Calculated properties

La4AsPSe2 (space group P2/m); r2SCAN+rVV10; plasma frequency 3.90 eV; vF,rms 6.51 ×10⁵ m/s; ρλ 22.1 ×10⁻¹⁶ Ω m²; lowest Drude plasma frequency 3.77 eV; highest plasma frequency ωp in any direction 4.07 eV; resistivity–mean free path product along the best axis 20.6 ×10⁻¹⁶ Ω m²
Pa2Se4Cl (space group Ima2); r2SCAN+rVV10; plasma frequency 0.33 eV; vF,rms 0.78 ×10⁵ m/s; ρλ 400 ×10⁻¹⁶ Ω m²; lowest Drude plasma frequency 0.21 eV; highest plasma frequency ωp in any direction 0.45 eV; resistivity–mean free path product along the best axis 274 ×10⁻¹⁶ Ω m²